First-principles data

Compound & System & Method & Remark & Binding energy (positive if they attract) (between neutral defects) [eV] \\
\hline
monoclinic hafnia & silicon-magnesium pair (SiHf–MgHf) & HSE06 & the host may rearrange around Mg_Hf–Si_Hf(0) & 1.21 \\